{"formula": "MgY2GeSb", "sg": "Pmc21", "xc": "r2SCAN+rVV10", "remark": "doubtful: it includes the strain energy of another functional's geometry", "formation energy [eV/atom]": -0.88}
{"formula": "Li₂CuCoO₄", "sg": "No. 10", "xc": "r2SCAN+U", "formation energy [eV/atom]": -1.51}
{"formula": "Ca3Cu2Si2", "sg": "P-3m1", "xc": "DFT (r2SCAN)", "formation energy [eV/atom]": -0.41}
{"formula": "Sc₃MnC₄", "sg": "No. 71", "case": "no spin", "xc": "DFT (r2SCAN)", "formation energy [eV/atom]": -0.48}